## TiGeSi [C2/c]
r2SCAN results
cell volume V: 178.8 Å³
number of formula units Z: 4

## Rb4H2O2BrCl [Pm]
SevenNet-0 (machine-learned potential) results
unit cell volume (Z = 1): 267.6 Å³

## Ti4Nb4Zn [I4/mmm]
PET-MAD-S 1.6 (machine-learned potential) results
unit cell volume (Z = 2): 308.8 Å³

## α-SrCr2O4
r2SCAN results
cell volume V: 349.7 Å³
number of formula units Z: 4
volume per atom: 12.49 Å³

## InGaSSe2 [R3m]
rev-vdW-DF2 results
volume of the conventional unit cell (hexagonal axes, Z = 3): 372.5 Å³

## Sc2WFe5B2 [P4/mbm]
r2SCAN results
cell volume V (20 atoms): 244.6 Å³
volume per atom: 12.23 Å³

## HfTa2W3 [Amm2]
r2SCAN results
unit-cell volume: 207.4 Å³
number of formula units Z: 2
volume per atom: 17.28 Å³

## HfZr2TiO8 [C222]
MACE-MPA-0+D3(BJ) (machine-learned potential) results
unit cell volume: 331.2 Å³
number of formula units Z: 2

## InGa6As7 [I-4m2]
PBEsol results
unit cell volume (Z = 2): 655.3 Å³

## Au5In [P-6m2]
optPBE-vdW results
cell volume: 115.3 Å³
number of formula units Z: 1
volume per atom: 19.21 Å³

## luzonite-type InGa3As4
PBEsol0 results
cell volume V: 187.0 Å³
number of formula units Z: 1

## ScMo [Pmma]
r2SCAN results
volume of the conventional unit cell: 74.52 Å³
number of formula units Z: 2

## FeW [Pm-3m]
MACE-MPA-0 (machine-learned potential) results
cell volume (2 atoms): 26.74 Å³

## In2O2Te [I4/mmm]
PBE results
unit-cell volume: 185.0 Å³
number of atoms in the cell: 10

## Cs2AgBiBr6 [Fm-3m]
r2SCAN results
unit-cell volume: 1458 Å³
number of formula units Z: 4

## NaCaCu2P2 [P63/mmc]
r2SCAN results
volume of the unit cell (12 atoms): 223.7 Å³

## MgSnGe2O7 [C2]
MACE-MPA-0 (machine-learned potential) results
unit-cell volume (Z = 2): 277.1 Å³

## GeSi5 [P3m1]
GFN1-xTB (tight binding) results
volume of the conventional unit cell: 134.0 Å³
number of atoms in the cell: 6
volume per atom: 22.33 Å³

## Fe2GeS4 [Pnma]
r2SCAN results
volume of the unit cell (Z = 4): 523.6 Å³

## AgAl2S3I [Cm]
MACE-MPA-0 (machine-learned potential) results
unit cell volume (Z = 2): 355.0 Å³

## IrNi3Cu6Al2 [P3m1]
PET-OMat-S (machine-learned potential) results
cell volume V (12 atoms): 145.3 Å³

## NaYF4 [P3]
r²SCAN+rVV10 results
unit-cell volume: 213.3 Å³
number of atoms in the cell: 18

## Fe9Sn [C2/m]
r2SCAN results
unit cell volume (Z = 8): 1005 Å³

## TbDyNBrCl2 [C2/m]
r²SCAN+rVV10 results
volume of the unit cell: 546.7 Å³
number of formula units Z: 4
volume per atom: 22.78 Å³

## Sr2VWO6 [I4/m]
r²SCAN+U results
cell volume V: 246.4 Å³
number of atoms in the cell: 20

## HfTiRu2 [P4/mmm]
r2SCAN results
cell volume (4 atoms): 62.60 Å³

## Ba2MgPd3As4 [P-4m2]
r2SCAN results
volume of the conventional unit cell (Z = 1): 217.7 Å³

## B11 TiCu
PBE results
volume of the unit cell: 57.93 Å³
number of formula units Z: 2

## Pb5Se3Te2 [C2/m]
r²SCAN+rVV10 results
unit cell volume: 618.8 Å³
number of formula units Z: 2

## MgPt4Pd4 [I4/mmm]
PBEsol results
unit cell volume: 266.3 Å³
number of formula units Z: 2

## V2Mo2Si7Ge [Cm]
PET-OMat-S (machine-learned potential) results
unit cell volume: 323.2 Å³
number of atoms in the cell: 24

## TaCo2 [Fd-3m]
PBEsol results
volume of the unit cell: 292.5 Å³
number of formula units Z: 8